Computed values

Compound & Symmetry & Case & Method & Remark & Result \\
\hline
MgMn2(PO4)2 & P-1 & at 300 K & r2SCAN+U & - & κL 4.4 W/m-K; kL (no isotope scattering) 4.4 W/m-K; lattice thermal conductivity of a polycrystal with 100 nm grains 3.2 W/m-K; thermal diffusivity of the lattice 1.9 mm²/s; isochoric heat capacity per unit volume 2.31 MJ/(m³ K); anharmonic phonon line width in % of frequency (heat-capacity-weighted average) 2.7 \\
alpha-VO(SO4) & - & calculated at 300 K & r2SCAN+U+rVV10 & - & κL 14 W/m-K; kL (no isotope scattering) 14 W/m-K; lattice thermal conductivity of a polycrystal with 100 nm grains 9.3 W/m-K; thermal diffusivity of the lattice 5.7 mm²/s; isochoric heat capacity per unit volume 2.38 MJ/(m³ K); anharmonic phonon line width in % of frequency (heat-capacity-weighted average) 0.98 \\
B2 TiCo & - & calculated at 600 K & r²SCAN & metallic, and in good metals electrons carry most of the heat; the lattice part leaves out scattering by electrons, so may be too high & κL 26 W/m-K; kL (no isotope scattering) 28 W/m-K; lattice thermal conductivity of a polycrystal with 100 nm grains 21 W/m-K; thermal diffusivity of the lattice 8.7 mm²/s; isochoric heat capacity per unit volume 3.04 MJ/(m³ K); anharmonic phonon line width in % of frequency (heat-capacity-weighted average) 0.49 \\
TlErTe2 & R-3m, no. 166 & calculated at 300 K & r2SCAN+rVV10 & - & κL 1.3 W/m-K; kL (no isotope scattering) 1.3 W/m-K; lattice thermal conductivity of a polycrystal with 100 nm grains 1.0 W/m-K; thermal diffusivity of the lattice 1.1 mm²/s; isochoric heat capacity per unit volume 1.22 MJ/(m³ K); anharmonic phonon line width in % of frequency (heat-capacity-weighted average) 3.1 \\
GeSi64 & P-43m, no. 215 & calculated at 300 K & r²SCAN & metallic, and in good metals electrons carry most of the heat; the lattice part leaves out scattering by electrons, so may be too high & κL 11 W/m-K; kL (no isotope scattering) 11 W/m-K; lattice thermal conductivity of a polycrystal with 100 nm grains 7.7 W/m-K; thermal diffusivity of the lattice 6.4 mm²/s; isochoric heat capacity per unit volume 1.66 MJ/(m³ K); anharmonic phonon line width in % of frequency (heat-capacity-weighted average) 0.80 \\
AlVO3 & P2_1/m, no. 11 & calculated at 600 K & r2SCAN+U & - & lattice thermal conductivity κL in the a direction 9.5 W/m-K; LTC along the b-axis 14 W/m-K; phonon thermal conductivity parallel to c 9.7 W/m-K \\
Mo2C & Pbcn & at 600 K & r²SCAN & metallic, and in good metals electrons carry most of the heat; by r2SCAN, their part is 22 W/(m K) at 300 K; the lattice part leaves out scattering by electrons, so may be too high & κL 11 W/m-K; kL (no isotope scattering) 14 W/m-K; lattice thermal conductivity of a polycrystal with 100 nm grains 7.9 W/m-K; thermal diffusivity of the lattice 3.6 mm²/s; isochoric heat capacity per unit volume 3.11 MJ/(m³ K); anharmonic phonon line width in % of frequency (heat-capacity-weighted average) 0.39 \\
BaSbAsO6 & P312, no. 149 & calculated at 300 K & r²SCAN & - & κL 8.1 W/m-K; kL (no isotope scattering) 8.2 W/m-K; lattice thermal conductivity of a polycrystal with 100 nm grains 5.7 W/m-K; thermal diffusivity of the lattice 3.9 mm²/s; isochoric heat capacity per unit volume 2.06 MJ/(m³ K); anharmonic phonon line width in % of frequency (heat-capacity-weighted average) 1.0 \\
CsYbCoS3 & Cmcm & at 300 K & r2SCAN+rVV10 & - & κL 2.3 W/m-K; kL (no isotope scattering) 2.4 W/m-K; lattice thermal conductivity of a polycrystal with 100 nm grains 1.8 W/m-K; thermal diffusivity of the lattice 1.6 mm²/s; isochoric heat capacity per unit volume 1.50 MJ/(m³ K); anharmonic phonon line width in % of frequency (heat-capacity-weighted average) 1.4 \\
RbCr3S3 & P6_3/m, no. 176 & calculated at 600 K & r²SCAN & - & lattice thermal conductivity κL in the a direction 0.37 W/m-K; LTC along the b-axis 0.37 W/m-K; phonon thermal conductivity parallel to c 3.6 W/m-K \\
CaCu3Fe2Sb2O12 & Pn-3, no. 201 & calculated at 300 K & r2SCAN+U & - & κL 8.2 W/m-K; kL (no isotope scattering) 8.2 W/m-K; lattice thermal conductivity of a polycrystal with 100 nm grains 5.1 W/m-K; thermal diffusivity of the lattice 2.7 mm²/s; isochoric heat capacity per unit volume 3.01 MJ/(m³ K); anharmonic phonon line width in % of frequency (heat-capacity-weighted average) 1.7 \\
K2SrP4O12 & I-4, no. 82 & calculated at 300 K & r²SCAN & - & lattice thermal conductivity κL in the a direction 1.0 W/m-K; LTC along the b-axis 1.0 W/m-K; phonon thermal conductivity parallel to c 0.81 W/m-K \\
CaNi(AsO4)(OH) & P212121 & at 600 K & r2SCAN+U & - & lattice thermal conductivity κL in the a direction 2.1 W/m-K; LTC along the b-axis 1.9 W/m-K; phonon thermal conductivity parallel to c 2.4 W/m-K \\
In6TeO12 & R-3 & at 600 K & r²SCAN & - & κL 2.5 W/m-K; kL (no isotope scattering) 2.5 W/m-K; lattice thermal conductivity of a polycrystal with 100 nm grains 2.0 W/m-K; thermal diffusivity of the lattice 0.79 mm²/s; isochoric heat capacity per unit volume 3.13 MJ/(m³ K); anharmonic phonon line width in % of frequency (heat-capacity-weighted average) 5.4 \\
Cu2HgGeTeS3 & Cm & at 300 K & r²SCAN & - & lattice thermal conductivity κL in the a direction 1.3 W/m-K; LTC along the b-axis 1.3 W/m-K; phonon thermal conductivity parallel to c 1.1 W/m-K \\
SrMn(SO4)2 & R-3, no. 148 & calculated at 300 K & r2SCAN+U & - & κL 1.7 W/m-K; kL (no isotope scattering) 1.7 W/m-K; lattice thermal conductivity of a polycrystal with 100 nm grains 1.5 W/m-K; thermal diffusivity of the lattice 0.74 mm²/s; isochoric heat capacity per unit volume 2.27 MJ/(m³ K); anharmonic phonon line width in % of frequency (heat-capacity-weighted average) 4.3 \\